1. FeGeOTe (P4/nmm): r2SCAN mean net atomic charge of Fe from Bader analysis 1.36 e, mean net atomic charge of Ge from Bader analysis 0.33 e, mean net atomic charge of O from Bader analysis -1.30 e, mean net atomic charge of Te from Bader analysis -0.38 e